Calculated properties

orthorhombic SnAuNa [Pnma, orthorhombic] by DFT (r2SCAN) -> unit-cell volume (12 atoms) 280.0 Å³, volume per atom 23.33 Å³
monoclinic MoMgO₄ [C2/c, monoclinic] by rVV10 -> unit-cell volume (24 atoms) 289.7 Å³, volume per atom 12.07 Å³
orthorhombic PtSr₂ [Pnma, orthorhombic] by DFT (r2SCAN) -> unit-cell volume 462.2 Å³, number of atoms in the cell 12
hexagonal Zn₃Co₂La [P6/mmm, hexagonal] by DFT (PBE) -> unit-cell volume 98.52 Å³, number of formula units Z 1